DFT results

Crystal & Symmetry & Method & Remark & Result \\
\hline
RuWO$_{5}$ & Pmma, #51 & GGA-PBEsol & - & volume of the unit cell 179.6 Å³; number of atoms in the cell 14 \\
PdTe & R3m, #160 & GGA-PBEsol & - & volume of the unit cell (hexagonal axes) 395.2 Å³; number of formula units Z 9 \\
Tl2SnS3 & C2/m & LAK & - & volume of the unit cell (Z = 4) 719.3 Å³; volume per atom 29.97 Å³ \\
Mg$_{2}$Cd$_{5}$O$_{7}$ & Imm2, #44 & GGA-PBEsol & - & volume of the unit cell (Z = 2) 416.7 Å³ \\
orthoferrite TbFeO$_{3}$ & - & r2SCAN+U & - & volume of the unit cell (Z = 4) 227.0 Å³; volume per atom 11.35 Å³ \\
Sc$_{6}$Rh$_{5}$Ir & Cmmm, #65 & r²SCAN & - & volume of the unit cell 397.2 Å³; number of atoms in the cell 24 \\
LaZn$_{4}$Pd & F-43m, #216 & revTPSS & - & volume of the unit cell 407.9 Å³; number of atoms in the cell 24 \\
In2GaAs3 & P3m1 & GGA-PBEsol & - & volume of the unit cell (6 atoms) 158.1 Å³ \\
NbAu$_{2}$ & I4/mmm, #139 & LDA & - & volume of the unit cell 99.95 Å³; number of formula units Z 2 \\
LiInCo$_{2}$O$_{4}$ & C2/m, #12 & GGA-PBEsol & - & volume of the unit cell 156.4 Å³; number of formula units Z 2 \\
InTe & P6$_{3}$/mmc, #194 & LDA & - & volume of the unit cell (Z = 4) 271.8 Å³; volume per atom 33.98 Å³ \\
Rb$_{2}$InNp$_{3}$O$_{12}$ & C2/m, #12 & r2SCAN+U & - & volume of the unit cell (Z = 2) 653.8 Å³ \\
Ag$_{5}$Ge$_{2}$Te$_{7}$ & C2, #5 & r2SCAN+rVV10 & - & volume of the unit cell (Z = 2) 854.8 Å³ \\
MgCd$_{3}$Zn$_{2}$S$_{6}$ & P3m1, #156 & PET-MAD-S 1.6 (machine-learned potential) & - & volume of the unit cell 275.4 Å³; number of formula units Z 1 \\
TiAg$_{3}$Se$_{4}$ & P-43m, #215 & r²SCAN & - & volume of the unit cell 239.4 Å³; number of atoms in the cell 8 \\
Pd$_{2}$PtZn$_{2}$O$_{8}$ & C2/m, #12 & WC & - & volume of the unit cell 295.6 Å³; number of atoms in the cell 26 \\
SbAlPAs & P3m1, #156 & GGA-PBEsol & - & volume of the unit cell 107.0 Å³; number of formula units Z 1 \\
WAl & Cmcm, #63 & PET-OMat-S (machine-learned potential) & - & volume of the unit cell 123.3 Å³; number of formula units Z 4 \\
ZnMn$_{2}$O$_{4}$ & I4$_{1}$/a, #88 & GGA-PBEsol & not the ground state & volume of the unit cell 297.2 Å³; number of formula units Z 4 \\
Rb2AgAuCl6 & I4/mmm & r2SCAN+rVV10 & - & volume of the unit cell (20 atoms) 547.4 Å³ \\
Fe$_{4}$Sb$_{4}$Se$_{3}$S & P1, #1 & MACE-MPA-0 (machine-learned potential) & - & volume of the unit cell 212.2 Å³; number of atoms in the cell 12 \\
Sc2InSe & R-3m & r²SCAN & - & volume of the unit cell (hexagonal axes) 268.8 Å³; number of formula units Z 3 \\
LiF & - & r2SCAN+rVV10 & - & volume of the unit cell (8 atoms) 62.72 Å³ \\
Ti$_{2}$Pt$_{6}$Cu$_{3}$Ag & Cm, #8 & GGA-PBEsol & - & volume of the unit cell 339.9 Å³; number of atoms in the cell 24 \\